Simulation summary

Calculations on monoclinic Ga2VTa8 (C2/m) with r2SCAN yield a resistivity times mean free path along worst axis of 20.6 ×10⁻¹⁶ Ω m². With r2SCAN, we obtain for delafossite AgRhO2 (R-3m) (at 300 K) a lattice thermal conductivity (a) of 72 W/(m K), a lattice thermal conductivity (b) of 72 W/(m K) and a lattice thermal conductivity (c) of 39 W/(m K). With HSEsol, we obtain for rhombohedral Al5Nb (R32) a bulk modulus of 116 GPa. Calculations on trigonal Zn3MgSe2Te2 (P3m1) with PET-OMat-S (machine-learned potential) yield a formation energy of -0.6 eV/atom. With HSE06, we obtain for orthorhombic CdHg2Te2S (Cmc2_1) (temperature: 300) a lattice thermal conductivity along c at 300 K by the Boltzmann equation in HSE06 of 1.09 W/(m K). With r²SCAN with HSE06 band edges, we obtain for a Pt3In/AlN (0001) Schottky junction (remark: this method failed its lab check) an electron barrier of 3.15 eV and a hole barrier of 2.46 eV. With r2SCAN, we obtain for Hf on Si's site next to interstitial K in α-quartz SiO2 (P3221) a binding energy (positive if they attract) (Hf_Si(0) + K_i(+1) → Hf_Si–K_i(+1)) of 0.27 eV. Calculations on La2AuScTe5 (Cmc21) with HSE06 yield a calculated band gap of 0.5 eV. Calculations on orthorhombic Ga2Al2PBi3 (Amm2) with r²SCAN+D4 yield a density of states within about 0.2 eV of the Fermi level of 0.064 states/eV per atom. With EAM (force field), we obtain for orthorhombic AuPtAg10 (Fmmm) ((100)-plane biaxial strain: +1.5%) (remark: without LO-TO splitting) a highest zone-center phonon frequency of 182 cm-1. With r2SCAN, we obtain for monoclinic Os2ReLa2B5 (C2) an interband ε2 (0.5 eV) of 23, an interband ε2 (0.75 eV) of 24, an interband ε2 (1 eV) of 19, an interband ε2 (1.25 eV) of 19, an interband ε2 (1.5 eV) of 20 and an interband ε2 (2 eV) of 17. With HSE06, we obtain for monoclinic U2Tl3LiS6 (C2/m) a calculated band gap of 2.2 eV.